First-principles data

Hf3Ni4Sb4 [I-42m, tetragonal], n-type conduction / HSE06 with spin–orbit coupling / Seebeck coefficient α for a doping density of 1e+18/cm³ at 600 K: -630 μV K⁻¹ / Seebeck coefficient α for a doping density of 1e+19/cm³ at 600 K: -436 μV K⁻¹ / Seebeck coefficient α for a doping density of 1e+20/cm³ at 600 K: -241 μV K⁻¹ / Seebeck coefficient α for a doping density of 1e+21/cm³ at 600 K: -87 μV K⁻¹
Ag2BeSiSe4 [I-4, tetragonal], n-type conduction / r2SCAN with spin–orbit coupling / Seebeck coefficient α for a doping density of 1e+18/cm³ at 600 K: -363 μV K⁻¹ / Seebeck coefficient α for a doping density of 1e+19/cm³ at 600 K: -179 μV K⁻¹ / Seebeck coefficient α for a doping density of 1e+20/cm³ at 600 K: -64 μV K⁻¹
C7H5KOS [C2/c, monoclinic], n-type conduction / HSE06 with spin–orbit coupling / Seebeck coefficient α for a doping density of 1e+18/cm³ at 600 K: -654 μV K⁻¹ / Seebeck coefficient α for a doping density of 1e+19/cm³ at 600 K: -456 μV K⁻¹ / Seebeck coefficient α for a doping density of 1e+20/cm³ at 600 K: -262 μV K⁻¹ / Seebeck coefficient α for a doping density of 1e+21/cm³ at 600 K: -102 μV K⁻¹
hexagonal WSi2 [P6222, hexagonal], n-type conduction / HSE06 with spin–orbit coupling / Seebeck coefficient α for a doping density of 1e+18/cm³ at 600 K: -177 μV K⁻¹ / Seebeck coefficient α for a doping density of 1e+19/cm³ at 600 K: -407 μV K⁻¹ / Seebeck coefficient α for a doping density of 1e+20/cm³ at 600 K: -254 μV K⁻¹ / Seebeck coefficient α for a doping density of 1e+21/cm³ at 600 K: -124 μV K⁻¹
K2Al2O3F2 [C2/m, monoclinic], positive charge carriers (holes) / r2SCAN with spin–orbit coupling / Seebeck coefficient α for a doping density of 1e+18/cm³ at 600 K: 734 μV K⁻¹ / Seebeck coefficient α for a doping density of 1e+19/cm³ at 600 K: 536 μV K⁻¹ / Seebeck coefficient α for a doping density of 1e+20/cm³ at 600 K: 338 μV K⁻¹ / Seebeck coefficient α for a doping density of 1e+21/cm³ at 600 K: 141 μV K⁻¹
Ca(PF6)F [P-1], holes / HSE06 with spin–orbit coupling (remark: The holes are so heavy that they may hop rather than move in bands, which the calculation assumes) / Seebeck coefficient α for a doping density of 1e+18/cm³ at 600 K: 860 μV K⁻¹ / Seebeck coefficient α for a doping density of 1e+19/cm³ at 600 K: 661 μV K⁻¹ / Seebeck coefficient α for a doping density of 1e+20/cm³ at 600 K: 462 μV K⁻¹ / Seebeck coefficient α for a doping density of 1e+21/cm³ at 600 K: 260 μV K⁻¹
CaO2 [C2/c], holes / r2SCAN with spin–orbit coupling / Seebeck coefficient α for a doping density of 1e+18/cm³ at 600 K: 663 μV K⁻¹ / Seebeck coefficient α for a doping density of 1e+19/cm³ at 600 K: 465 μV K⁻¹ / Seebeck coefficient α for a doping density of 1e+20/cm³ at 600 K: 272 μV K⁻¹ / Seebeck coefficient α for a doping density of 1e+21/cm³ at 600 K: 121 μV K⁻¹
GeS2 [P42/nmc, tetragonal], n-type conduction / r2SCAN with spin–orbit coupling / Seebeck coefficient α for a doping density of 1e+18/cm³ at 600 K: -424 μV K⁻¹ / Seebeck coefficient α for a doping density of 1e+19/cm³ at 600 K: -238 μV K⁻¹ / Seebeck coefficient α for a doping density of 1e+20/cm³ at 600 K: -138 μV K⁻¹ / Seebeck coefficient α for a doping density of 1e+21/cm³ at 600 K: -97 μV K⁻¹